Computed values

According to SevenNet-0 (machine-learned potential), thortveitite-type Mn2P2O7 has a cell volume of 262.2 Å³ and a number of formula units Z of 2.

According to r2SCAN, GaCu2Sr in P6_3/mmc has a cell volume (8 atoms) of 165.8 Å³ and a volume per atom of 20.72 Å³.